First-principles data

Task: estimate the HSE06 result for Al$_5$NPAs$_3$ [R3m] (external pressure of 3 GPa).
Answer: volume change -3.103 %